Computed values

We ran PBE on calcium magnesium fluoride (CaMgF$_4$) (#123) and found that its volume of the unit cell (Z = 1) is 73.07 Å³. When hafnium sulfide (HfS) (#109) is calculated with LDA, the volume of the unit cell is 130.4 Å³, the number of atoms in the cell is 8 and the volume per atom is 16.30 Å³. When ordered Cd$_{0.5}$Hg$_{0.5}$Se (#227) is calculated with r2SCAN, the volume of the unit cell (64 atoms) is 1497 Å³ and the volume per atom is 23.38 Å³. We ran r2SCAN on barium lanthanum tantalum oxide (Ba$_2$LaTaO$_6$) (#12) and found that its volume of the unit cell is 323.8 Å³, its number of formula units Z is 2 and its volume per atom is 16.19 Å³. When CuRuI6 (C2/m) is calculated with rev-vdW-DF2, the volume of the unit cell is 502.8 Å³ and the number of formula units Z is 2. When triclinic TcZn16Si15O48 (No. 1) is calculated with PBE0, the volume of the unit cell (80 atoms) is 1118 Å³. We ran r2SCAN+U+rVV10 on MnGe$_2$Se$_4$ (#12) and found that its volume of the unit cell is 709.8 Å³, its number of atoms in the cell is 28 and its volume per atom is 25.35 Å³. When zinc oxide (ZnO) is calculated with BLYP, the volume of the unit cell is 51.17 Å³ and the number of atoms in the cell is 4. We ran r2SCAN on lead yttrium oxide (Pb$_2$Y$_2$O$_7$) (#227) and found that its volume of the unit cell (88 atoms) is 1213 Å³ and its volume per atom is 13.78 Å³. When TlMn$_2$AsTe (#99) is calculated with r2SCAN, the volume of the unit cell (5 atoms) is 150.0 Å³ and the volume per atom is 30.00 Å³. When thortveitite (Sc$_2$Si$_2$O$_7$) is calculated with PET-MAD-S 1.6 (machine-learned potential), the volume of the unit cell (22 atoms) is 253.4 Å³ and the volume per atom is 11.52 Å³. We ran HSE06 on indium copper gallium oxide (In$_2$CuGa$_3$O$_6$) (#12) and found that its volume of the unit cell (24 atoms) is 292.9 Å³. We ran PBE on SnZn$_4$SiO$_8$ (#216) and found that its volume of the unit cell is 621.6 Å³, its number of formula units Z is 4 and its volume per atom is 11.10 Å³. We ran HSE03 on ScCo2Zr (Fm-3m) and found that its volume of the unit cell is 265.7 Å³ and its number of atoms in the cell is 16. When Al3PAs2 (I-4m2) is calculated with GFN1-xTB (tight binding), the volume of the unit cell (12 atoms) is 258.3 Å³. When YGa3O6 (Pna21) is calculated with r2SCAN, the volume of the unit cell is 448.8 Å³ and the number of formula units Z is 4.